[r²SCAN] Mg2Ir2In in P4/mbm: E_hull = 79 meV atom⁻¹, cohesive energy E_c = 4.34 eV per atom, total DOS at the Fermi energy = 0.18 per eV per atom, γ_bare = 2.10 mJ/(mol K²), calculated density = 9.95 g/cm3, DFT+SOC formation energy = -0.304 eV per atom
[r²SCAN] Y3Cu3Sb4 in I-43d: S_vib(50 K) = 42 J/(mol K), S_vib(100 K) = 139 J/(mol K), S_vib(200 K) = 285 J/(mol K), S_vib(298 K) = 379 J/(mol K), S_vib(600 K) = 550 J/(mol K), S_vib(1000 K) = 677 J/(mol K)
[r²SCAN] NaRhUS3 in Cmcm: E_hull = 110 meV atom⁻¹, cohesive energy E_c = 4.78 eV per atom, total DOS at the Fermi energy = 0.35 per eV per atom, γ_bare = 4.98 mJ/(mol K²), calculated density = 6.08 g/cm3, DFT+SOC formation energy = -1.319 eV per atom
[r2SCAN+rVV10] Rb7BiO2 in Cmmm, orthorhombic: E_hull = 54 meV atom⁻¹, cohesive energy E_c = 2.22 eV per atom, total DOS at the Fermi energy = 0.03 per eV per atom, γ_bare = 0.8 mJ/(mol K²), calculated density = 3.90 g/cm3, DFT+SOC formation energy = -0.813 eV per atom
[r²SCAN] CaMg2Cu in Cmcm: E_hull = 11 meV atom⁻¹, cohesive energy E_c = 2.47 eV per atom, total DOS at the Fermi energy = 0.48 per eV per atom, γ_bare = 4.52 mJ/(mol K²), calculated density = 2.76 g/cm3
[PBEsol+DMFT] Nb3CN2 in Cm, monoclinic: γ_el = 6.546 mJ/(mol K²)
[r²SCAN] Nb2NiGa3 in P6_3/mmc, hexagonal: E_hull = 0.0 meV atom⁻¹, cohesive energy E_c = 4.82 eV per atom, total DOS at the Fermi energy = 0.30 per eV per atom, γ_bare = 4.20 mJ/(mol K²), calculated density = 8.64 g/cm3
[PBEsol+DMFT] ZrCo2Al in Pm-3m, cubic: γ_el = 11.956 mJ/(mol K²)
[PBEsol+DMFT] Ta5MoSi2 in P-4m2: γ_el = 19.408 mJ/(mol K²)
[r²SCAN] HfZrGa in Fmmm, orthorhombic: E_hull = 3 meV atom⁻¹, cohesive energy E_c = 5.46 eV per atom, total DOS at the Fermi energy = 0.82 per eV per atom, γ_bare = 5.79 mJ/(mol K²), calculated density = 9.43 g/cm3, DFT+SOC formation energy = -0.499 eV per atom
[PBEsol+DMFT] Pd3Au in Cmmm, orthorhombic: γ_el = 18.692 mJ/(mol K²)
[PBEsol+DMFT] TiTaNbRh (110) in F-43m, cubic, film thickness 6.7 Å: γ_el = 12.056 mJ/(mol K²)